Calculations on a boron nitride (100) (F4̄3m)/tin(IV) fluoride (001) (I4/mmm) heterostructure with r2SCAN+rVV10 with HSE06 band edges yield a valence offset (film less substrate) of 2.60 eV and a conduction offset (film less substrate) of 2.84 eV.
Calculations on orthorhombic Y₂In₃Si (space group No. 25) with r²SCAN yield a formation energy of -0.46 eV/atom.
Calculations on ScCr2Pd9 (space group P4/mmm) with r²SCAN yield a magnetic moment of 0.00 μB/atom.
With PET-MAD-S 1.6 (machine-learned potential), we obtain for trigonal BaCaAg₂As₂ (space group No. 164) ((112̄0) biaxial strain, ε = +1%) a lowest optical phonon at the zone centre (negative if imaginary) of 58.32 cm⁻¹.
Calculations on Ir on In's site in ZnInGaO4 (space group R3m) with r2SCAN with HSE06 band edges yield a zero phonon line (hole capture at charge 0) of 1.94 eV, a relaxation energy (hole capture at charge 0) of 0.69 eV, a mean phonon energy (hole capture at charge 0) of 61 meV, a lower bound on the Huang Rhys factor (hole capture at charge 0) of 11.2, a classical barrier to nonradiative capture (hole capture at charge 0) of 0.57 eV and an emission peak if radiative (hole capture at charge 0) of 1.25 eV.
With r2SCAN+rVV10, we obtain for Ibam SiS2(010) on Pca21 Bi2MoO6(110) a work of separation of 0.25 J/m², a shortest distance across of 3.07 Å and an interface dipole of -0.18 eV.
Calculations on the silicon self-interstitial (Siᵢ) in orthorhombic Ba₂Si (space group No. 62) (growth conditions most conducive to defect formation) with r2SCAN with HSE06 band edges (remark: further charges may be stable) yield a formation energy with Fermi level in mid gap of 1.24 eV.
Calculations on rhombohedral HgCd₄S₅ (space group No. 160) with a photovoltaic cell's simulation (drift-diffusion, with HSE06's gap and AMSET on r2SCAN's bands) yield a cell efficiency under the laser at 450 nm of 33.1 %, a fill factor under the laser at 450 nm of 84 %, a short-circuit current per watt under the laser at 450 nm of 340 mA/W and an open-circuit voltage under the laser at 450 nm of 1.16 V.